First-principles data

Compound  Space group  Method  Remark  Result
yttrium oxyselenide  P-3m1, #164  HSE  -  high-frequency dielectric constant 4.88; refraction index 2.21; refractive index anisotropy (Δn) 0.007; sub-bandgap reflectance 0.142; αel 11.6 Å³ per formula unit
AgGeBO4  I-4  HSE  -  high-frequency dielectric constant 3.15; refraction index 1.77; refractive index anisotropy (Δn) 0.029; sub-bandgap reflectance 0.078; αel 8.32 Å³ per formula unit
Sr4MnTaO8  Cmmm, #65  r2SCAN+U and HSE06  has imaginary modes  high-frequency dielectric constant 3.91; refraction index 1.98; refractive index anisotropy (Δn) 0.054; sub-bandgap reflectance 0.108; αel 23.4 Å³ per formula unit; frequency of the highest polar LO mode 736 cm^-1
Cr2(SO4)3  R-3  HSE  -  high-frequency dielectric constant 2.92; refraction index 1.71; refractive index anisotropy (Δn) 0.001; sub-bandgap reflectance 0.069; αel 19.7 Å³ per formula unit
GdNi(SO4)(OH)3  Pnma, #62  r2SCAN+U and HSE06  -  high-frequency dielectric constant 2.91; ionic part of the relative permittivity 5.16; refraction index 1.70; refractive index anisotropy (Δn) 0.022; sub-bandgap reflectance 0.068; αel 12.3 Å³ per formula unit
α-MnMoO4-type CrVO4  C2/m  HSE  -  high-frequency dielectric constant 4.70; refraction index 2.17; refractive index anisotropy (Δn) 0.014; sub-bandgap reflectance 0.136; αel 9.31 Å³ per formula unit
Sr3Ca5Te8  R-3m  HSE  -  high-frequency dielectric constant 5.58; refraction index 2.36; refractive index anisotropy (Δn) 0.002; sub-bandgap reflectance 0.164; αel 78.1 Å³ per formula unit
LuMoO4  C2/c  HSE06, on the structure from r2SCAN+U+rVV10  -  high-frequency dielectric constant 4.81
barium manganate(V)  R-3m, #166  HSE  -  high-frequency dielectric constant 3.77; refraction index 1.94; refractive index anisotropy (Δn) 0.009; sub-bandgap reflectance 0.102; αel 23.2 Å³ per formula unit
Na2CdCl4  Pbam  r²SCAN  -  high-frequency dielectric constant 2.79; ionic part of the relative permittivity 4.86; refraction index 1.67; refractive index anisotropy (Δn) 0.043; sub-bandgap reflectance 0.063; αel 14.7 Å³ per formula unit
CaLaON  P4/mmm, #123  r²SCAN  -  high-frequency dielectric constant 6.19; ionic part of the relative permittivity 185; refraction index 2.49; refractive index anisotropy (Δn) 0.199; sub-bandgap reflectance 0.182; αel 10.1 Å³ per formula unit